First-principles data

- CsZn4P2As (space group P4/mmm): r2SCAN volume of the conventional unit cell 177.0 Å³, number of atoms in the cell 8, volume per atom 22.12 Å³
- tetragonal MnAg5Al (space group P4/mmm): PBEsol (remark: doubtful) unit cell volume (7 atoms) 120.6 Å³
- NbRuIrMo (space group Pmmm): vdW-DF3-opt2 cell volume V (Z = 1) 60.64 Å³
- monoclinic ZrNbMn2FeZn (space group C2/m): r2SCAN unit cell volume 366.0 Å³, number of atoms in the cell 24, volume per atom 15.25 Å³
- cubic double perovskite Ba2FeMoO6: mBEEF volume of the unit cell (40 atoms) 529.5 Å³, volume per atom 13.24 Å³
- monoclinic ordered InAs0.5P0.5 (space group P21/m): PET-MAD-S 1.6 (machine-learned potential) volume of the conventional unit cell (16 atoms) 436.5 Å³
- tetragonal WGe2 (space group I4/mmm): PET-OMat-S (machine-learned potential) unit cell volume (6 atoms) 92.70 Å³
- orthorhombic PtSeO4 (space group Cmcm): r2SCAN+rVV10 unit cell volume (Z = 4) 281.9 Å³
- monoclinic TeMoO6 (space group Pm): rVV10 unit cell volume (8 atoms) 99.96 Å³
- monoclinic Pt3Pd6TlCd2 (space group C2/m): SOGGA unit cell volume 374.8 Å³, number of atoms in the cell 24
- AlN (space group F-43m): PBE unit cell volume 85.16 Å³, number of atoms in the cell 8
- orthorhombic Pd3Au2NiSn2 (space group Pmm2): SevenNet-0 (machine-learned potential) volume of the conventional unit cell (8 atoms) 135.0 Å³
- rhombohedral Ca7YCo2O12 (space group R3): r2SCAN+U volume of the conventional unit cell (hexagonal axes, Z = 3) 799.3 Å³
- Ta2MoH2 (space group Imm2): r2SCAN conventional cell volume (Z = 2) 113.5 Å³
- monoclinic NaLa2TlSe3S (space group Pm): HSE06 cell volume V 241.3 Å³, number of formula units Z 1
- tetragonal ordered GeS0.5Te0.5 (space group P4/mmm): PBE volume of the unit cell (4 atoms) 95.90 Å³
- rock-salt ZrS (space group Fm-3m): MACE-MPA-0 (machine-learned potential) unit cell volume (Z = 4) 143.6 Å³
- rhombohedral Ni3Al6Si (space group R-3m): r2SCAN cell volume (hexagonal axes) 843.0 Å³, number of atoms in the cell 60
- monoclinic La2NiSnN (space group P21/m): r2SCAN unit cell volume 229.1 Å³, number of atoms in the cell 10, volume per atom 22.91 Å³
- monoclinic Cd5HgS3Se3 (space group Cm): PBEsol volume of the conventional unit cell (Z = 2) 638.6 Å³
- CdHg3STe3 (space group R3m): LDA cell volume (hexagonal axes) 752.7 Å³, number of atoms in the cell 24
- rhombohedral Mg2ScNbO6 (space group R3): r2SCAN conventional cell volume (hexagonal axes) 329.2 Å³, number of atoms in the cell 30
- hexagonal Lu5In3 (space group P63/mcm): RPBE unit cell volume (16 atoms) 452.0 Å³
- trigonal Na2BaPt2 (space group P-3m1): PBE unit-cell volume (Z = 1) 136.8 Å³
- InN (space group P-6m2): MACE-MPA-0 (machine-learned potential) unit cell volume 26.43 Å³, number of atoms in the cell 2, volume per atom 13.22 Å³
- orthorhombic TaMo2Si6 (space group C222): r2SCAN conventional cell volume 245.9 Å³, number of atoms in the cell 18
- monoclinic Hf2GeTiO8 (space group Pm): PBEsol unit cell volume 130.9 Å³, number of atoms in the cell 12
- Ni3B (space group Pnma): r2SCAN volume of the unit cell (Z = 4) 146.2 Å³
- cubic Sn3In (space group Pm-3m): MACE-MPA-0 (machine-learned potential) unit cell volume (Z = 1) 109.8 Å³
- tetragonal K4AgBr5 (space group I4): r2SCAN+rVV10 cell volume (20 atoms) 648.4 Å³, volume per atom 32.42 Å³
- delta-WN (space group P-6m2): rSCAN unit-cell volume 20.44 Å³, number of formula units Z 1
- NbTiS3Te (space group P3m1): LDA volume of the conventional unit cell (Z = 1) 117.9 Å³, volume per atom 19.65 Å³